Simulation summary

PBEsol predicts that Ge1 N2 Zn1 in P2_1/c, monoclinic has a unit cell volume (16 atoms) of 191.0 Å³.
rVV10 gives Se4 W1 Zr1 in Cm, monoclinic a unit cell volume of 279.5 Å³ and a number of formula units Z of 2.
HSE06 gives Cu1 Ga2 Hf1 in P4/mmm, tetragonal a unit cell volume (Z = 1) of 63.74 Å³.
PBE gives hexagonal diamond Si in P6_3/mmc, hexagonal a unit cell volume (4 atoms) of 81.67 Å³ and a volume per atom of 20.42 Å³.
r²SCAN predicts that CeBiHf6Si8O32 in I-42m has a unit cell volume (96 atoms) of 1073 Å³ and a volume per atom of 11.18 Å³.
r²SCAN predicts that Ga2In2As3Sb in Fmm2 has a unit cell volume of 865.3 Å³ and a number of atoms in the cell of 32.
BEEF-vdW predicts that Pd1 Sm1 Zn1 in P-62m, hexagonal has a unit cell volume (9 atoms) of 199.7 Å³.
r2SCAN+rVV10 predicts that Ag3AlTe4 in I-42m has a unit cell volume (Z = 2) of 485.8 Å³ and a volume per atom of 30.36 Å³.
rev-vdW-DF2 gives 3R-NbS2 in R3m, rhombohedral a unit cell volume (hexagonal axes, 9 atoms) of 173.6 Å³.
PET-OMAD-S (machine-learned potential) predicts that Li3 Te4 V1 in P-43m, cubic has a unit cell volume of 276.8 Å³, a number of formula units Z of 1 and a volume per atom of 34.60 Å³.
PBEsol+D3(BJ) gives zinc-blende GaBi a unit cell volume (8 atoms) of 244.2 Å³ and a volume per atom of 30.52 Å³.
r2SCAN+D3(BJ) gives ordered MoS0.5Se1.5 in Cm, monoclinic a unit cell volume (12 atoms) of 237.2 Å³.
r²SCAN gives Al2 Hf4 Ni1 in Cmmm, orthorhombic a unit cell volume (14 atoms) of 252.6 Å³.
r2SCAN+rVV10 predicts that Hg2 Si1 Te4 in I-42m, tetragonal has a unit cell volume (Z = 2) of 469.7 Å³.
r²SCAN predicts that Ag1 La1 O6 Ti2 in R32, rhombohedral has a unit cell volume (hexagonal axes) of 349.5 Å³ and a number of formula units Z of 3.
r2SCAN+rVV10 gives Pt2 Se1 in P-4m2, tetragonal a unit cell volume (75 atoms) of 1478 Å³.
r²SCAN gives O2 Rb1 Sm1 in R-3m, rhombohedral a unit cell volume (hexagonal axes, Z = 3) of 217.9 Å³.
PBE gives TiGeO4 in P-421m a unit cell volume (Z = 2) of 122.8 Å³.
HSE06 gives AlB2-type HfB2 a unit cell volume of 29.61 Å³ and a number of atoms in the cell of 3.
r²SCAN predicts that N3 Nb1 Ti1 V1 in C2, monoclinic has a unit cell volume of 116.3 Å³ and a number of formula units Z of 2.
HSE06 predicts that RbBi2 in Fd-3m has a unit cell volume of 894.2 Å³ and a number of formula units Z of 8.
r²SCAN gives Au1 Ru1 Ta2 in P4/nmm, tetragonal a unit cell volume (80 atoms) of 1342 Å³ and a volume per atom of 16.78 Å³.
GFN1-xTB (tight binding) predicts that zinc-blende AlP in F-43m has a unit cell volume of 172.0 Å³ and a number of atoms in the cell of 8.
r2SCANh gives Ti2PoO6 in C2/c a unit cell volume (Z = 4) of 412.2 Å³ and a volume per atom of 11.45 Å³.